When In₂Cd₂PtRhLi₂ (P4̄m2) is calculated with r2SCAN, the Rh-4d N(E_F) per eV per Rh atom is 0.60, the Pt-5d N(E_F) per eV per Pt atom is 0.23, the Cd-4d N(E_F) per eV per Cd atom is 0.012, the In-5s N(E_F) per eV per In atom is 0.065 and the In-5p N(E_F) per eV per In atom is 0.54.
We ran r2SCAN on Ir₈MgY₃ (R3m) and found that its Y-4d N(E_F) per eV per Y atom is 0.53 and its Ir-5d N(E_F) per eV per Ir atom is 0.91.
When Rh₂Mg₃Y₄ (P2/m) is calculated with r2SCAN, the Y-4d N(E_F) per eV per Y atom is 1.04 and the Rh-4d N(E_F) per eV per Rh atom is 0.27.
We ran r2SCAN on Sn₂RhCa₂ (C2/m) and found that its Ca-3d N(E_F) per eV per Ca atom is 0.37, its Rh-4d N(E_F) per eV per Rh atom is 0.67, its Sn-5s N(E_F) per eV per Sn atom is 0.031 and its Sn-5p N(E_F) per eV per Sn atom is 0.62.
We ran r2SCAN on MoLaB₃ (P2₁/m) and found that its La-5d N(E_F) per eV per La atom is 0.44, its La-4f N(E_F) per eV per La atom is 0.15, its Mo-4d N(E_F) per eV per Mo atom is 0.74 and its B-2p N(E_F) per eV per B atom is 0.088.
When BiSnInCa (Pmmm) is calculated with r2SCAN+rVV10, the Bi-6p N(E_F) per eV per Bi atom is 0.36.
When GaAu₃Ba (I4mm) is calculated with r2SCAN, the Ba-5d N(E_F) per eV per Ba atom is 0.48, the Au-5d N(E_F) per eV per Au atom is 0.066, the Ga-4s N(E_F) per eV per Ga atom is 0.10 and the Ga-4p N(E_F) per eV per Ga atom is 0.66.
We ran r2SCAN+rVV10 on Sn₃Se₃S (P2₁/m) and found that its Sn-5s N(E_F) per eV per Sn atom is 0.014, its Sn-5p N(E_F) per eV per Sn atom is 0.006, its Se-4p N(E_F) per eV per Se atom is 0.025 and its S-3p N(E_F) per eV per S atom is 0.003.
We ran r2SCAN on Au₄YGe₂ (Cmmm) and found that its Y-4d N(E_F) per eV per Y atom is 0.44, its Au-5d N(E_F) per eV per Au atom is 0.078, its Ge-4s N(E_F) per eV per Ge atom is 0.063 and its Ge-4p N(E_F) per eV per Ge atom is 0.24.
We ran r2SCAN on GaFe₂Sc₆ (Immm) and found that its Sc-3d N(E_F) per eV per Sc atom is 0.75, its Fe-3d N(E_F) per eV per Fe atom is 0.60, its Ga-4s N(E_F) per eV per Ga atom is 0.026 and its Ga-4p N(E_F) per eV per Ga atom is 0.20.
We ran r2SCAN on Mo₃B₂ (Immm) and found that its Mo-4d N(E_F) per eV per Mo atom is 0.73 and its B-2p N(E_F) per eV per B atom is 0.080.
When Y₃La₄CaTe₈ (R3̄m) is calculated with r2SCAN+rVV10, the Ca-3d N(E_F) per eV per Ca atom is 0.28, the La-5d N(E_F) per eV per La atom is 1.04, the La-4f N(E_F) per eV per La atom is 0.23, the Y-4d N(E_F) per eV per Y atom is 0.84, the Te-5s N(E_F) per eV per Te atom is 0.005 and the Te-5p N(E_F) per eV per Te atom is 0.075.
When In₆NiY (P4/mmm) is calculated with r2SCAN, the Y-4d N(E_F) per eV per Y atom is 0.64, the Ni-3d N(E_F) per eV per Ni atom is 0.41, the In-5s N(E_F) per eV per In atom is 0.090 and the In-5p N(E_F) per eV per In atom is 0.18.
When AlCuAu₂ (P4/mmm) is calculated with r2SCAN, the Au-5d N(E_F) per eV per Au atom is 0.077, the Cu-3d N(E_F) per eV per Cu atom is 0.10 and the Al-3p N(E_F) per eV per Al atom is 0.37.
When Cu4AgAu (F-43m) is calculated with r2SCAN, the Cu-3d N(E_F) per eV per Cu atom is 0.11, the Ag-4d N(E_F) per eV per Ag atom is 0.048 and the Au-5d N(E_F) per eV per Au atom is 0.085.
We ran r2SCAN on Ga₃Mg₂Ba (Cmcm) and found that its Ba-5d N(E_F) per eV per Ba atom is 0.45, its Ga-4s N(E_F) per eV per Ga atom is 0.040 and its Ga-4p N(E_F) per eV per Ga atom is 0.49.
When RuNiCaGe₂ (I4̄m2) is calculated with r2SCAN, the Ca-3d N(E_F) per eV per Ca atom is 0.21, the Ni-3d N(E_F) per eV per Ni atom is 0.25, the Ru-4d N(E_F) per eV per Ru atom is 0.52, the Ge-4s N(E_F) per eV per Ge atom is 0.035 and the Ge-4p N(E_F) per eV per Ge atom is 0.19.
We ran r2SCAN on Hf2GaAl5 (Pbam) and found that its Hf-5d N(E_F) per eV per Hf atom is 0.70, its Ga-4s N(E_F) per eV per Ga atom is 0.084, its Ga-4p N(E_F) per eV per Ga atom is 0.19 and its Al-3p N(E_F) per eV per Al atom is 0.19.
We ran r2SCAN on ordered Mg₀.₅Zn₁.₅Ag (Fmmm) and found that its Ag-4d N(E_F) per eV per Ag atom is 0.031 and its Zn-3d N(E_F) per eV per Zn atom is 0.004.
When RuYLa₂ (Pnma) is calculated with r2SCAN, the La-5d N(E_F) per eV per La atom is 0.88, the La-4f N(E_F) per eV per La atom is 0.091, the Y-4d N(E_F) per eV per Y atom is 1.01 and the Ru-4d N(E_F) per eV per Ru atom is 0.42.
We ran r2SCAN on Ag6Sn (R-3m) and found that its Ag-4d N(E_F) per eV per Ag atom is 0.043, its Sn-5s N(E_F) per eV per Sn atom is 0.073 and its Sn-5p N(E_F) per eV per Sn atom is 0.57.
We ran r2SCAN on Cr₂Th₂C₃ (C2/m) and found that its Th-6d N(E_F) per eV per Th atom is 0.34, its Th-5f N(E_F) per eV per Th atom is 0.18, its Cr-3d N(E_F) per eV per Cr atom is 0.75 and its C-2p N(E_F) per eV per C atom is 0.12.
When BaMg9Rh2 (I41/amd) is calculated with r2SCAN, the Ba-5d N(E_F) per eV per Ba atom is 1.24 and the Rh-4d N(E_F) per eV per Rh atom is 0.43.
When SrCa3Ni (P-1) is calculated with r2SCAN+rVV10, the Sr-4d N(E_F) per eV per Sr atom is 0.73, the Ca-3d N(E_F) per eV per Ca atom is 0.52 and the Ni-3d N(E_F) per eV per Ni atom is 0.37.
We ran r2SCAN on MnNi₂Ge (Cmcm) and found that its Ni-3d N(E_F) per eV per Ni atom is 0.30, its Mn-3d N(E_F) per eV per Mn atom is 0.16, its Ge-4s N(E_F) per eV per Ge atom is 0.050 and its Ge-4p N(E_F) per eV per Ge atom is 0.24.
We ran r2SCAN on IrRhTaTi (I4̄m2) and found that its Ti-3d N(E_F) per eV per Ti atom is 1.20, its Ta-5d N(E_F) per eV per Ta atom is 0.85, its Rh-4d N(E_F) per eV per Rh atom is 0.51 and its Ir-5d N(E_F) per eV per Ir atom is 0.29.
When Zn₁₅Pd₂Ba₂ (R3̄m) is calculated with r2SCAN, the Ba-5d N(E_F) per eV per Ba atom is 0.78, the Pd-4d N(E_F) per eV per Pd atom is 0.16 and the Zn-3d N(E_F) per eV per Zn atom is 0.006.
When Ga₉Co₂Sc₃ (Immm) is calculated with r2SCAN, the Sc-3d N(E_F) per eV per Sc atom is 0.32, the Co-3d N(E_F) per eV per Co atom is 0.38, the Ga-4s N(E_F) per eV per Ga atom is 0.011 and the Ga-4p N(E_F) per eV per Ga atom is 0.084.
We ran r2SCAN on Ag₄Sr₃Ge₂ (C2/m) and found that its Sr-4d N(E_F) per eV per Sr atom is 0.38, its Ag-4d N(E_F) per eV per Ag atom is 0.070, its Ge-4s N(E_F) per eV per Ge atom is 0.022 and its Ge-4p N(E_F) per eV per Ge atom is 1.06.
When Nb3Ni4As4 (Pm) is calculated with r2SCAN, the Nb-4d N(E_F) per eV per Nb atom is 1.02, the Ni-3d N(E_F) per eV per Ni atom is 0.55, the As-4s N(E_F) per eV per As atom is 0.017 and the As-4p N(E_F) per eV per As atom is 0.18.
When InFe₄Sb₁₂ (Im3̄) is calculated with r2SCAN, the Fe-3d N(E_F) per eV per Fe atom is 0.39, the In-5s N(E_F) per eV per In atom is 0.041, the In-5p N(E_F) per eV per In atom is 0.22, the Sb-5s N(E_F) per eV per Sb atom is 0.017 and the Sb-5p N(E_F) per eV per Sb atom is 0.11.
When Cr₄CaC₄ (I4/m) is calculated with r2SCAN, the Ca-3d N(E_F) per eV per Ca atom is 0.12, the Cr-3d N(E_F) per eV per Cr atom is 0.69 and the C-2p N(E_F) per eV per C atom is 0.043.